Computed values

According to vdW-DF2, VCl3 in R-3 has a site-resolved spin magnetic moment of V of 1.72 μ_B.